Calculations on orthorhombic NaAuGe [Imm2, #44] with r2SCAN yield a volume of the unit cell (Z = 4) of 241.7 Å³.

With PBEsol, we obtain for LiTiPb2O6 [I4/m] a volume of the unit cell of 234.1 Å³ and a number of atoms in the cell of 20.

With PBE+D3, we obtain for tetragonal GaAl2NP2 [I-4m2, #119] a conventional cell volume (12 atoms) of 197.4 Å³ and a volume per atom of 16.45 Å³.

Calculations on HfTiGe2Si2 [F222] with PBEsol yield a volume of the conventional unit cell (24 atoms) of 374.6 Å³ and a volume per atom of 15.61 Å³.

Calculations on ThCr2Si2-type BaRh2As2 [I4/mmm, #139] with SevenNet-l3i5 (machine-learned potential) yield a unit cell volume of 219.9 Å³, a number of atoms in the cell of 10 and a volume per atom of 21.99 Å³.

Calculations on tetragonal LaTi2Si2N [I4/mmm, #139] with r²SCAN+D3(BJ) yield a cell volume V of 207.3 Å³ and a number of formula units Z of 2.

Calculations on orthorhombic Li2MgSiS4 [Pnma, #62] with r2SCAN yield a cell volume V (32 atoms) of 575.4 Å³.

With rev-vdW-DF2, we obtain for tetragonal Pb2ZnH6 [I4/mmm, #139] a cell volume of 216.7 Å³ and a number of atoms in the cell of 18.

Calculations on monoclinic NiPdGe2Co4O8 [C2/m, #12] with PBE yield a cell volume V (Z = 2) of 334.0 Å³.

Calculations on tetragonal RhCuAl4 [P4/mmm, #123] with PBEsol yield a volume of the conventional unit cell (6 atoms) of 98.50 Å³.

With SevenNet-0 (machine-learned potential), we obtain for rhombohedral lanthanum chromium oxide a unit-cell volume (hexagonal axes) of 366.8 Å³ and a number of formula units Z of 6.

Calculations on hexagonal InGaS3 [P6_1, #169] with r2SCAN yield a volume of the conventional unit cell of 716.3 Å³, a number of formula units Z of 6 and a volume per atom of 23.88 Å³.